First-principles data

DFT (r2SCAN) predicts that TaAl2 [Cmcm] has a distance to the convex hull of 63 meV per atom, a cohesion energy of 5.34 eV/atom, a D(E_F) of 0.28 per eV per atom, a band-structure Sommerfeld coefficient γ_band of 1.98 mJ/(mol K²), a mass density of 8.04 g/cm^3 and a formation energy E_f calculated with spin–orbit coupling (SOC) of -0.294 eV/atom. DFT (r2SCAN) predicts that MgPt2Cu [I4/mmm] has a distance to the convex hull of 22 meV per atom, a cohesion energy of 4.80 eV/atom, a D(E_F) of 0.34 per eV per atom, a band-structure Sommerfeld coefficient γ_band of 3.16 mJ/(mol K²), a mass density of 13.76 g/cm^3 and a formation energy E_f calculated with spin–orbit coupling (SOC) of -0.525 eV/atom. DFT (r2SCAN) gives tetragonal Sr2Mg4Zn3Ga intermetallic [P-4m2] a distance to the convex hull of 80 meV per atom, a cohesion energy of 1.92 eV/atom, a D(E_F) of 0.59 per eV per atom, a band-structure Sommerfeld coefficient γ_band of 13.9 mJ/(mol K²) and a mass density of 3.66 g/cm^3. DFT (r2SCAN) predicts that orthorhombic Fe2 Ge1 La1 N1 [Cmcm] has a distance to the convex hull of 0.0 meV per atom, a cohesion energy of 5.09 eV/atom, a D(E_F) of 0.07 per eV per atom, a band-structure Sommerfeld coefficient γ_band of 0.80 mJ/(mol K²) and a mass density of 7.21 g/cm^3. PET-OMAD-S (machine-learned potential) gives tetragonal Al2 C1 S1 [P-4m2] an entropy at 298.15 K of 66.52 J/(mol K). DFT (r2SCAN) predicts that rhombohedral Sc4RuPd2In intermetallic [R-3m] has a distance to the convex hull of 63 meV per atom, a cohesion energy of 4.86 eV/atom, a D(E_F) of 0.60 per eV per atom, a band-structure Sommerfeld coefficient γ_band of 11.28 mJ/(mol K²) and a mass density of 6.80 g/cm^3. r2SCAN+U gives monoclinic Sr6Mn2RuO12 (strontium manganese ruthenium oxide) [C2/m] a distance to the convex hull of 0.0 meV per atom, a D(E_F) of 0.04 per eV per atom, a band-structure Sommerfeld coefficient γ_band of 1.9 mJ/(mol K²) and a mass density of 5.48 g/cm^3. PBEsol+DMFT gives HfMoWN3 [Imm2] (at 5 GPa) a coefficient of the T-linear term in the electronic heat capacity of 8.034 mJ/(mol K²). DFT (r2SCAN) gives orthorhombic Pd2Si (palladium silicide) [Pnma] an electron-phonon coupling strength of 0.32, a relative contribution of the three lowest phonon branches to λ of 36 %, a superconducting T_c of 0.00 K, a T_c^aniso of 0.11 K, a Sommerfeld constant γ including the electron-phonon factor (1 + λ) of 1.7 mJ/(K² mol of formula units) and an electronic density of states N(E_F) for both spin directions of 0.18 per eV per atom. As measured, Pd2Si (P-62m) has a Sommerfeld coefficient of 1.659 mJ/(mol K²) (low-temperature specific heat). PBEsol+DMFT predicts that a (1 1 0) slab of tetragonal PtPd4Ni4 intermetallic [I4/mmm] (11.3 Å slab) has a coefficient of the T-linear term in the electronic heat capacity of 114.30 mJ/(mol K²). DFT (r2SCAN) predicts that orthorhombic Tb2TiO5 has a phonon contribution to the entropy (T = 50 K) of 10.4 J/(mol K), a phonon contribution to the entropy (T = 100 K) of 39.2 J/(mol K), a phonon contribution to the entropy (T = 200 K) of 104.0 J/(mol K), a phonon contribution to the entropy (T = 298 K) of 160.0 J/(mol K), a phonon contribution to the entropy (T = 600 K) of 280.8 J/(mol K) and a phonon contribution to the entropy (T = 1000 K) of 377.6 J/(mol K). DFT (r2SCAN) predicts that tetragonal Rh5ZnGa4 intermetallic [P4/mmm] has a distance to the convex hull of 15 meV per atom, a cohesion energy of 4.72 eV/atom, a D(E_F) of 0.18 per eV per atom, a band-structure Sommerfeld coefficient γ_band of 4.3 mJ/(mol K²) and a mass density of 10.6 g/cm^3.